{"formula": "fluorite-type GeO2", "xc": "PBE", "unit cell volume (Z = 4) [Å³]": 112.0, "volume per atom [Å³]": 9.331}
{"formula": "Fe8Mn4NiPd", "sg": "#5", "xc": "PBEsol", "remark": "doubtful", "unit cell volume (Z = 2) [Å³]": 301.5, "volume per atom [Å³]": 10.77}
{"formula": "O5Pd2S", "sg": "#10", "xc": "r2SCAN+rVV10", "unit cell volume (Z = 8) [Å³]": 787.2}
{"formula": "Al3As4Ca4GaO4", "sg": "#8", "xc": "HSE06", "unit cell volume [Å³]": 599.3, "number of atoms in the cell": 32}
{"formula": "Sc6ON4", "sg": "C2/m", "xc": "SevenNet-l3i5 (machine-learned potential)", "unit cell volume [Å³]": 278.7, "number of formula units Z": 2}
{"formula": "La4PdCu3", "sg": "Pm", "xc": "r2SCAN", "unit cell volume (Z = 1) [Å³]": 199.8}
{"formula": "BNTi3", "sg": "#63", "xc": "r2SCAN", "unit cell volume [Å³]": 232.0, "number of formula units Z": 4, "volume per atom [Å³]": 11.60}
{"formula": "AlAuCu2", "sg": "#47", "xc": "PBEsol", "unit cell volume [Å³]": 54.19, "number of atoms in the cell": 4}
{"formula": "AuCl3Rb4", "sg": "#65", "xc": "r2SCAN+rVV10", "unit cell volume [Å³]": 581.1, "number of formula units Z": 2}
{"formula": "Ba8O23Pd8", "sg": "#2", "xc": "r2SCAN", "unit cell volume [Å³]": 1200, "number of formula units Z": 2}
{"formula": "Cr3Sn", "sg": "#223", "xc": "HSE06", "unit cell volume [Å³]": 105.3, "number of formula units Z": 2}
{"formula": "As4GeSiZn2", "sg": "#82", "xc": "LDA", "unit cell volume (16 atoms) [Å³]": 341.0}
{"formula": "AlCuS4Zn2", "sg": "#62", "xc": "r2SCAN+rVV10", "unit cell volume [Å³]": 610.6, "number of formula units Z": 4}
{"formula": "Se4V", "sg": "#15", "xc": "r2SCAN+rVV10", "unit cell volume [Å³]": 978.4, "number of atoms in the cell": 40}
{"formula": "Ag2Al", "sg": "#63", "xc": "r2SCAN", "unit cell volume [Å³]": 197.1, "number of formula units Z": 4, "volume per atom [Å³]": 16.42}
{"formula": "LiBaLuSe3", "sg": "Cmcm", "xc": "r2SCAN+rVV10", "unit cell volume (Z = 4) [Å³]": 608.2}